Computed values

Formula & Symmetry & Method & Conduction-band effective mass [m_0] \\
\hline
InLiPtTi & F-43m, no. 216 & mBJ & 2.80 \\
CN2Zn & R-3m, no. 166 & rVV10 & 0.63 \\